Calculated properties

[r2SCAN+rVV10] triclinic rubidium silver telluride (RbAgTe) (P-1): calculated band gap = 1.59 eV
[r²SCAN] tetragonal Cd2GeSiP4(110) surface (I-4), P-terminated, with CdGe beneath, from the bulk band edges: surface ionization energy = 5.46 eV
[r²SCAN] monoclinic Cr-Rh-Pt compound CrRh2Pt8 (C2/m): elastic constant (C11) = 378 GPa, elastic constant (C12) = 204 GPa, elastic constant (C13) = 149 GPa, elastic constant (C22) = 348 GPa, elastic constant (C23) = 204 GPa, elastic constant (C33) = 370 GPa
[GGA-PBEsol] YBCO-124 (Ba2YCu4O8): net moment = 0.00 μB per atom
[GGA-PBEsol] tetragonal HfZrTi2Mn2Ru2 (P-4m2): density of states within about 0.4 eV of the Fermi level = 0.838 states/eV per atom, spin polarisation near the Fermi level = -20.18 %, largest spin moment on one atom = 0.394 μB, magnetocrystalline anisotropy (positive for an easy axis) = 0.004 meV/atom, magnetocrystalline anisotropy per volume (positive for an easy axis) = 0.042 MJ/m³, orbital moment of the most magnetic element = 0.014 μB
[r2SCAN+rVV10] Cu2YBiO6 (R3) (remark: doubtful): hole mass (harmonic mean over directions) = 0.795 m_e, largest spin moment on one atom = 0.759 μB
[r²SCAN] Sr2AgHg (Amm2): electrons per atom (filled shells, Ag 4d) = 9.9, band centre from the Fermi level (filled shells, Ag 4d) = -4.96 eV, electrons per atom (filled shells, Hg 5d) = 10, band centre from the Fermi level (filled shells, Hg 5d) = -7.81 eV
[r²SCAN] hexagonal Ba-Cd-Al compound Ba5CdAl5 (P-6m2): density = 4.25 g/cm³, energy above competing phases = 2 meV/atom, cohesive energy = 2.96 eV/atom, states at Fermi level = 0.62 per eV per atom
[r²SCAN] tetragonal Sr-Ca-La-Co compound SrCaLa2Co (P4/mmm): colour CIELAB (L*) = 78, colour CIELAB (a*) = -1, colour CIELAB (b*) = -1, colour CIELAB (C*) = 1
[r2SCAN+U+rVV10] Cs4FeO3 (P-1), at 300 K: lattice thermal conductivity within one 100 nm grain (a) = 0.59 W/(m K), lattice thermal conductivity within one 100 nm grain (b) = 0.58 W/(m K), lattice thermal conductivity within one 100 nm grain (c) = 0.50 W/(m K)
[r2SCAN+U] rhombohedral iron(III) sulfate(0001) surface, Fe-terminated, with 3 O beneath: moment within spheres of topmost atoms (Fe) = 3.66 μB
[r²SCAN] orthorhombic Mn-Sn compound MnSn3(001) surface (Cmce), terminated by a half-occupied layer of Sn, with 4 Sn beneath: work function = 4.20 eV
[PET-OMat-S (machine-learned potential)] tetragonal cobalt zirconium germanide (Co2ZrGe2) (I4/mmm): lowest optical phonon at the zone centre (negative if imaginary) = 125.9 cm⁻¹
[r²SCAN] monoclinic Ca2YbSbO6 (Pc): energy above hull = 0.0 meV/atom, cohesive energy = 5.39 eV/atom, density = 6.04 g/cm³, formation energy with spin-orbit coupling = -2.822 eV/atom
[GGA-PBEsol] Cs2PtP2 (C2/c), C substituting for P, 1 in 12: lattice constant a = 6.677 Å, lattice constant b = 14.67 Å, lattice constant c = 6.203 Å, mean distance from the doped site to its 3 nearest neighbours = 1.958 Å, change in volume per atom = -1.316 %
[r2SCAN+rVV10] monoclinic RbCu2I2Br (P2_1/m): field gradient Vzz (Rb) = 1.52 ×10²¹ V/m², field gradient's asymmetry (Rb) = 0.02, quadrupole coupling size (Rb) = 4.90 MHz, highest NQR line (Rb) = 2.45 MHz, field gradient Vzz (Cu) = -1.65 ×10²¹ V/m², field gradient's asymmetry (Cu) = 0.32
[r²SCAN] hexagonal Ti-Sn compound Ti2Sn (P6_3/mmc), at 8 GPa: lowest optical phonon at the zone centre (negative if imaginary) = 78.45 cm⁻¹
[GGA-PBEsol] V2NbSb (Ama2): bulk modulus = 186 GPa
[r²SCAN] orthorhombic cadmium mercury zinc selenide (CdHg3ZnSe5) (Imm2), at 4 GPa: lattice constant a = 4.179 Å, lattice constant b = 4.179 Å, lattice constant c = 29.98 Å, density = 7.450 g/cm³, mean distance to the nearest neighbour = 2.553 Å, shortest distance from Cd to its first shell of neighbours = 2.591 Å
[r2SCAN with HSE06 band edges] delafossite silver gallium oxide (R-3m), point defect V_O, in equilibrium with the phases into which the crystal would decompose (remark: further charges may be stable): formation energy with Fermi level at valence band top (charge +2) = 0.93 eV, formation energy with Fermi level at valence band top (charge +1) = 1.83 eV, formation energy with Fermi level at valence band top (charge 0) = 3.13 eV
[r2SCAN+rVV10] monoclinic barium uranium plutonium sulfide (Ba2UPuS6) (P2_1/c): sizes of spin moments (with spin-orbit coupling, U) = 1.19 μB, sizes of spin moments (with spin-orbit coupling, Pu) = 4.38 μB, net spin moment (with spin-orbit coupling) = 5.76 μB per formula unit
[r²SCAN] tetragonal CaGeP2 (I-42d): density = 3.14 g/cm³, energy above competing phases = 90 meV/atom, cohesive energy = 3.82 eV/atom
[r2SCAN+rVV10] tetragonal Hf-Ir-Al compound HfIrAl5 (P4/mmm), neutral point defect Ir_Al (11-fold site), 56-atom cell, from the pure elements: defect formation energy = -0.25 eV
[r2SCAN+rVV10] monoclinic gallium(II) sulfide (C2/m): elastic constant (C11) = 39.3 GPa, elastic constant (C12) = 22.7 GPa, elastic constant (C13) = 18.9 GPa, elastic constant (C22) = 119 GPa, elastic constant (C23) = 15.1 GPa, elastic constant (C33) = 87.2 GPa